Crystal, Symmetry, System, Method, Result
CaGe2, P-3m1, (01-11) surface, r2SCAN, work function φ 4.1 eV
Ti3WCo2, P4/mmm, -, EAM (force field), c44 93.97 GPa; Poisson's ratio ν_H in the Hill approximation 0.339; polycrystalline P-wave velocity 5.268 km/s; polycrystalline shear wave velocity 2.600 km/s; θ_D from elastic constants 351.0 K
RuSi4P4, P1, at T = 300 K, r2SCAN, lattice thermal conductivity along the a axis 42 W/(m K); LTC along the b-axis 42 W/(m K); lattice thermal conductivity κ_l in the c direction 41 W/(m K)
HgZnO2, I-4m2, -, r2SCAN+rVV10, atomic volume 16 A^3/atom